Computed values

r2SCAN predicts that Y2RhPd (P4/mmm) has an elastic constant C11 of 127 GPa, an elastic constant C12 of 109 GPa, an elastic constant C13 of 81.9 GPa, an elastic constant C33 of 153 GPa, an elastic constant C44 of 34.0 GPa and an elastic constant C66 of 30.0 GPa.
r2SCAN+U+rVV10 gives Fr2MnI6 (#225) a density of states at the Fermi level of 0.56 per eV per atom.
HSE06 with spin–orbit coupling gives ScIr3Si7 (#167) an intrinsic electrical conductivity divided by the relaxation time at 300 K of 3.1 ×10¹⁸ per Ω m s, an intrinsic electrical conductivity divided by the relaxation time at 600 K of 5.3 ×10¹⁸ per Ω m s and an intrinsic electrical conductivity divided by the relaxation time at 900 K of 7.9 ×10¹⁸ per Ω m s.
r2SCAN+rVV10 predicts that SrSn4Se8 (#166) (at a temperature of 300 K) (remark: metallic, and in good metals electrons carry most of the heat; the lattice part leaves out scattering by electrons, so may be too high) has an intragranular κ_lat along the a axis (grain size 100 nm) of 1.2 W/(m·K), an intragranular κ_lat along the b axis (grain size 100 nm) of 1.2 W/(m·K) and an intragrain lattice thermal conductivity along c for a grain size of 100 nm of 0.53 W/(m·K).
r2SCAN+U gives Cr3B7O13F (#219) an E above hull of 7 meV per atom and a ρ of 3.46 g cm⁻³.
r2SCAN predicts that H interstitial at the 7-fold CoSi2(001)/Si(001) interface (1.69 x 10^14 cm^-2) (remark: an idealized interface; this method failed its lab check) has a ΔSBH for electrons (doped − undoped) of 0.00 eV.
r2SCAN gives Mn2O2(CN2) (#12) a cohesive energy of 5.13 eV per atom and a ρ of 4.09 g cm⁻³.
HSE06 gives scandium carbonate (#167) a total magnetic moment per atom of 0.00 μB/atom.
r2SCAN predicts that barium antimonate (#162) (at a temperature of 300 K) has a third-order anharmonic force in classically sampled thermal configurations as a percent of the harmonic force of 13, a percentage contribution of four-phonon processes to the scattering of heat-carrying phonons of 7 and a wave-like tunneling share of κL in percent of 2.
r2SCAN predicts that LuNi4Ga2Al (R-3m) (+0.5% biaxial strain in the (10-10) plane) has a density of states N(E) averaged over approximately EF ± 0.2 eV of 0.444 states/eV per atom, a strain energy Es of 0.392 meV per atom and an average in-plane stress (σxx + σyy)/2 (tensile > 0) of 0.942 GPa.
r2SCAN+SOC predicts that the (11-20) LaAuGe surface (#187) (11.0 Å thick) (remark: doubtful: it includes the strain energy of another functional's geometry) has a γ_surf of 1.21 J m-2.
r2SCAN gives NbW2Si6 (#21) an electric field gradient (EFG) Vzz at niobium nuclei of -3.73 ×10²¹ V/m², an EFG asymmetry parameter η at the Nb site of 0.37, a Nb NQCC (absolute value) of 28.9 MHz, a highest zero-field quadrupole resonance frequency of the Nb nuclei of 4.76 MHz, an electric field gradient (EFG) Vzz at tungsten nuclei of -7.82 ×10²¹ V/m² and an EFG asymmetry parameter η at the W site of 0.48.